DFT results

According to r²SCAN, Ca2AgGe2Si (#69) has an E_hull of 3 meV/atom, a cohesive energy of 3.78 eV per atom, a density of states at the Fermi energy of 0.15 per eV per atom, a band-structure Sommerfeld coefficient γ_band of 2.16 mJ/(mol K²) and a mass density of 4.48 g/cm3.